{"formula": "HfCl4", "sg": "P2/c", "experiment": "formation enthalpy -991.9 kJ/mol, or -2.056 eV/atom (298 K)", "xc": "r2SCAN", "ΔHf [eV/atom]": -2.11}
{"formula": "La₂TiP₂N₆", "sg": "R3̄m, #166", "xc": "r2SCAN", "E_hull [meV per atom]": 80, "cohesive energy per atom [eV/atom]": 5.72, "ρ_calc [g/cm^3]": 5.62}
{"formula": "HfMo5Ga2", "sg": "P-4m2", "xc": "HSE12s", "computed energy gap [eV]": 0.00}
{"formula": "La₂BiAsO₆", "sg": "Cmc2₁, #36", "xc": "r2SCAN", "E_hull [meV per atom]": 114, "cohesive energy per atom [eV/atom]": 5.51, "ρ_calc [g/cm^3]": 6.48, "formation energy per atom including spin-orbit coupling [eV/atom]": -2.458}
{"formula": "L10 NiCu", "xc": "r2SCAN", "unsigned quadrupole coupling constant (QCC) of Cu [MHz]": 4.03, "highest pure quadrupole resonance frequency of copper [MHz]": 2.02}
{"formula": "Co₅AlSi₄", "sg": "P4/mmm, #123", "xc": "PET-OMat-S (machine-learned potential)", "stiffness matrix element C44 [GPa]": 91.51, "Poisson's ratio (Hill)": 0.380, "polycrystalline longitudinal sound velocity [km/s]": 6.251, "S-wave velocity of the polycrystalline material [km/s]": 2.748, "Debye temperature (elastic) [K]": 415.6}
{"formula": "Mg2ZnSeS2", "sg": "Cmc21", "case": "Ho on Zn's site, in the growth that favours it most", "xc": "r2SCAN with HSE06 band edges", "remark": "further charges may be stable", "formation energy (charge +1, Fermi level at VBM) [eV]": -1.24, "formation energy (charge 0, Fermi level at VBM) [eV]": 2.16, "formation energy (charge -1, Fermi level at VBM) [eV]": 6.04, "formation energy (charge -2, Fermi level at VBM) [eV]": 10.44}
{"formula": "TiVRu2", "sg": "P4/mmm", "xc": "r2SCAN", "computed energy gap [eV]": 0.00}
{"formula": "amorphous aluminum germanium phosphorus silicon oxide (Ge/(Al+Ge+P+Si) = 0.22, P/(Al+Ge+P+Si) = 0.08, Si/(Al+Ge+P+Si) = 0.05)", "xc": "r2SCAN", "remark": "a learned potential made the glass", "static relative permittivity εr": 7.830}
{"formula": "NiGa–AlN(101̄0) interface", "xc": "r2SCAN", "specific interfacial energy [J m-2]": 1.86}
{"formula": "ordered Cu₃Ge₀.₅Si₀.₅", "sg": "P4/mmm, #123", "xc": "r2SCAN", "unscreened free-carrier plasma energy ħω_p [eV]": 8.05, "minimum unscreened ħω_p over polarizations [eV]": 7.95, "lowest volume plasmon energy Ep [eV]": 17.77, "localized surface plasmon resonance quality factor −ε1/ε2 at 633 nm": 2.8, "solar-weighted absorptance of an optically thick sample [%]": 23, "luminous transmittance T_lum for a 10 nm thin film [%]": 45}
{"formula": "2L black P", "xc": "r2SCAN+rVV10", "remark": "this method failed a lab check: normal stiffness", "kn [GPa/nm]": 81.5}